* tetragonal NbV3 [P4/nmm]: HSE06 conventional cell volume 114.1 Å³, number of atoms in the cell 8
* hexagonal CMgMoTi [P63mc]: HSE06 conventional cell volume 115.9 Å³, number of atoms in the cell 8
* tetragonal cupric oxide (CuO) [P42/mmc]: r2SCAN+U conventional cell volume (Z = 2) 43.20 Å³
* Ge4SSe3 [Pmmm]: GGA-PBE conventional cell volume 176.5 Å³, number of formula units Z 1
* α-germanium telluride [R3m]: PET-OMAD-S (machine-learned potential) conventional cell volume (hexagonal axes) 156.5 Å³, number of formula units Z 3
* monoclinic AgMnO8Si3 [Pc]: PBE+U conventional cell volume 374.9 Å³, number of atoms in the cell 26, volume per atom 14.42 Å³
* Tl2HgTe4 [Fddd]: r2SCAN+rVV10 conventional cell volume (Z = 8) 1939 Å³, volume per atom 34.62 Å³
* tetragonal Er2SnTe [I41/amd]: r2SCAN+rVV10 conventional cell volume (Z = 4) 458.2 Å³, volume per atom 28.64 Å³
* Nb15Sn [Pm-3m]: GFN1-xTB (tight binding) conventional cell volume 298.9 Å³, number of formula units Z 1, volume per atom 18.68 Å³
* orthorhombic Ag2CoF7Mg [Ima2]: PBE+U conventional cell volume (Z = 4) 590.9 Å³
* tetragonal CdNa2Se4Si [I-4]: PET-OMat-S+D3(BJ) (machine-learned potential) (remark: doubtful: it relaxed to a cell whose proportions differ from the given one's by over 8%) conventional cell volume 428.1 Å³, number of formula units Z 2, volume per atom 26.76 Å³
* Hf2ZrTiN4 [P-6m2]: HSE06 conventional cell volume (8 atoms) 88.97 Å³
* orthorhombic AlCaLaN4Si [Pca21]: HSE06 conventional cell volume 837.1 Å³, number of formula units Z 8
* tetragonal scheelite BVO [I41/a]: r²SCAN conventional cell volume 304.8 Å³, number of atoms in the cell 24
* trigonal C2Cs2Pt [P-3m1]: r²SCAN conventional cell volume (5 atoms) 146.8 Å³
* In2AlGaS4 [C2]: GGA-PBEsol conventional cell volume (16 atoms) 372.2 Å³, volume per atom 23.26 Å³
* tetragonal ordered Al0.5Ga0.5Sb [P-4m2]: PBEsol+D3 conventional cell volume (4 atoms) 113.7 Å³
* orthorhombic As2B2NSb [Imm2]: GAM conventional cell volume (12 atoms) 195.2 Å³
* cubic AlCo4Zr [F-43m]: r²SCAN conventional cell volume (Z = 4) 312.5 Å³
* monoclinic CuF64H16Na15Pt8 [C2]: r²SCAN conventional cell volume 2361 Å³, number of atoms in the cell 208, volume per atom 11.35 Å³
* alpha-MgCl2 [R-3m]: PBE+D3(BJ) conventional cell volume (hexagonal axes) 200.2 Å³, number of atoms in the cell 9
* NaCl-type calcium telluride: GGA-PBEsol conventional cell volume (8 atoms) 248.2 Å³, volume per atom 31.03 Å³
* trigonal AsGa2InSb2 [P3m1]: LDA conventional cell volume 167.4 Å³, number of formula units Z 1
* Nb3Se2Te4 [P3m1]: rVV10 conventional cell volume (9 atoms) 241.7 Å³